Calculated properties

| Crystal | Space group | Case | Method | Remark | Result |
|---|---|---|---|---|---|
| CoNi15Al4 | P4/mmm, tetragonal | - | r²SCAN | - | net moment 0.4 μB per atom |
| MnSbO2(PO4) | Pbcn | - | r2SCAN+U | - | energy above hull 49 meV/atom; density 5.22 g/cm³; formation energy with spin-orbit coupling -2.075 eV/atom |
| CsFeF6 | R-3, rhombohedral | - | MS1 | doubtful | mean electron mass 7.44 electron masses |
| Pt3Pb3STe5 | Cm, monoclinic | - | TASK | - | calculated band gap 0.0 eV |
| Sc2RuAu | Fm-3m | - | r²SCAN | - | volume 18 Å³ per atom |
| TaPd2Al | P4/mmm, tetragonal | +2% biaxial strain in the (001) plane | PET-OMat-S (machine-learned potential) | - | energy relative to the unstrained cell 8.572 meV/atom; mean in-plane stress, positive in tension 4.114 GPa |
| Y2MgSn2 | Immm, orthorhombic | - | r²SCAN | - | mean Bader charge (Y) 1.50 e; mean Bader charge (Mg) 1.31 e; mean Bader charge (Sn) -2.16 e |
| SrRh | P63/mmc, hexagonal | - | r²SCAN | - | states at the Fermi level per eV per atom of its element (Sr 4d) 0.16; states at the Fermi level per eV per atom of its element (Rh 4d) 0.42 |
| V9Mo4 | R-3m, rhombohedral | - | PET-OMat-S (machine-learned potential) | without LO-TO splitting | top optical phonon 402 cm⁻¹ |
| BeSn2HgSe4 | P2/m, monoclinic | - | HSE06 | - | calculated band gap 0.0 eV |
| LuBiO4 | C2/c, monoclinic | - | PBEsol | without LO-TO splitting | top optical phonon 619 cm⁻¹ |
| Na2BeB2O5 | C2/c, monoclinic | oxygen vacancy (V(O)), site 8f at 0.16 0.33 0.66 | r2SCAN with HSE06 band edges | further charges may be stable | transition level above valence band (+2/+1) 2.66 eV; transition level below conduction band (+2/+1) 4.10 eV; transition level above valence band (+1/0) 3.49 eV; transition level below conduction band (+1/0) 3.27 eV |
| BaHfP2O8 | P-3m1, trigonal | - | SCAN | doubtful | hole mass (harmonic mean over directions) 2.734 m_e |
| CaZnCoF6 | P-31c, trigonal | - | r2SCAN+U | - | bulk modulus 84 GPa |
| BaNd2PtO5 | P4/mbm, tetragonal | - | r²SCAN | - | distance to the next valence band 0.03 eV |
| Ni4Ag | I4/m, tetragonal | - | optB88-vdW+SOC | - | density of states within about 0.2 eV of the Fermi level 1.559 states/eV per atom; largest spin moment on one atom 0.524 μB; largest orbital moment on one atom, in size 0.048 μB |